First-principles data

TM predicts that Mn2Rh3Sb [#164] has a unit-cell volume of 88.31 Å³, a number of atoms in the cell of 6 and a volume per atom of 14.72 Å³.